First-principles data

We ran DFT-r2SCAN on Li4Ba3Si2N6 (C2/m) and found that its density is 4.79 g/cm³ and its cohesive energy is 4.34 eV/atom.
We ran DFT-r2SCAN on ZrNi2Si3 (I4/mmm) and found that its density is 5.81 g/cm³, its energy above competing phases is -11 meV/atom, its cohesive energy is 5.55 eV/atom and its states at Fermi level is 0.33 per eV per atom.
We ran DFT-PBE on YAu6In (P4/mmm) and found that its density is 14.64 g/cm³, its energy above competing phases is 43 meV/atom, its cohesive energy is 3.48 eV/atom and its states at Fermi level is 0.40 per eV per atom.
When HfTiO4 (I-4m2) is calculated with DFT-r2SCAN, the density is 6.32 g/cm³, the energy above competing phases is 46 meV/atom and the cohesive energy is 7.25 eV/atom. As measured, HfTiO4 (Pbcn) has a density of 7.21 g/cm³.
When ScUO4 (C2/c) is calculated with DFT-r2SCAN, the density is 8.12 g/cm³, the energy above competing phases is 39 meV/atom and the cohesive energy is 7.11 eV/atom.
We ran DFT-PBEsol on MoSiC2 (P-4m2) and found that its density is 5.296 g/cm³, its mean distance to the nearest neighbour is 1.934 Å, its lattice constant a is 3.118 Å, its lattice constant c is 4.776 Å and its mean distance from the Mo site to its 4 nearest neighbours is 2.027 Å.
When Cs3RbTe2 (Pmc21) is calculated with DFT-r2SCAN, the density is 3.98 g/cm³, the energy above competing phases is 3 meV/atom and the cohesive energy is 2.46 eV/atom.
We ran DFT-r2SCAN on CsLuSe2 (P63/mmc) and found that its density is 6.18 g/cm³, its energy above competing phases is -58 meV/atom and its cohesive energy is 4.46 eV/atom.
When K2Ba4Nb2O9(O2) (P1) is calculated with DFT-r2SCAN, the density is 4.99 g/cm³ and the cohesive energy is 5.57 eV/atom.
When Si3O5(OH)2 (C2) is calculated with r2SCAN+rVV10, the density is 2.39 g/cm³, the energy above competing phases is 26 meV/atom and the cohesive energy is 5.79 eV/atom. When Si3O5(OH)2 (silhydrite) is measured, the density is 2.141 g/cm³.
When hexagonal LiIO3 is calculated with DFT-r2SCAN, the density is 4.52 g/cm³, the energy above competing phases is -66 meV/atom and the cohesive energy is 3.27 eV/atom. When it is measured, the density is 4.487 g/cm³ (298 K).
We ran r2SCAN+rVV10 on MgC2O4Cl2 (C2) and found that its density is 1.68 g/cm³, its energy above competing phases is 97 meV/atom and its cohesive energy is 5.04 eV/atom.
We ran r2SCAN+rVV10 on Be3HCl5 (Cc) and found that its density is 1.80 g/cm³, its energy above competing phases is 68 meV/atom and its cohesive energy is 3.65 eV/atom.
We ran DFT-r2SCAN on SrBe3O4 (P-62c) and found that its density is 3.65 g/cm³, its energy above competing phases is -10 meV/atom and its cohesive energy is 6.06 eV/atom.
When ScPt2Al (Cmcm) is calculated with DFT-PBE, the density is 11.79 g/cm³, the energy above competing phases is 22 meV/atom, the cohesive energy is 5.76 eV/atom and the states at Fermi level is 0.51 per eV per atom.
We ran DFT-r2SCAN on Cs2CdPdF6 (Fm-3m) and found that its density is 5.71 g/cm³, its energy above competing phases is 17 meV/atom and its cohesive energy is 3.60 eV/atom.
We ran DFT-r2SCAN on K2MgSi2O6 (I-42m) and found that its density is 2.65 g/cm³ and its cohesive energy is 5.46 eV/atom.
We ran DFT-r2SCAN on Pd3HgPbS2 (R-3m) and found that its density is 9.28 g/cm³, its energy above competing phases is 14 meV/atom, its cohesive energy is 3.48 eV/atom and its states at Fermi level is 0.27 per eV per atom.
We ran DFT-r2SCAN on MnFe6PtN2 (I4/mmm) and found that its density is 8.98 g/cm³, its cohesive energy is 4.86 eV/atom and its states at Fermi level is 0.299 per eV per atom.
When TaV2ReB8 (P6/mmm) is calculated with DFT-r2SCAN, the density is 9.23 g/cm³, the energy above competing phases is 208 meV/atom, the cohesive energy is 6.68 eV/atom and the states at Fermi level is 0.40 per eV per atom.
When KSn4P3 (R-3m) is calculated with r2SCAN+rVV10, the density is 4.84 g/cm³, the energy above competing phases is 110 meV/atom, the cohesive energy is 3.30 eV/atom and the states at Fermi level is 0.20 per eV per atom.
We ran DFT-r2SCAN on NaCrH4 (P21) and found that its density is 2.23 g/cm³, its energy above competing phases is 64 meV/atom and its cohesive energy is 2.40 eV/atom.
We ran DFT-r2SCAN on K2Ta2WO9 (P3) and found that its density is 6.77 g/cm³, its energy above competing phases is 31 meV/atom and its cohesive energy is 6.40 eV/atom.
When ZrPCl (Pmmn) is calculated with r2SCAN+rVV10, the density is 3.67 g/cm³, the energy above competing phases is 170 meV/atom and the cohesive energy is 5.15 eV/atom.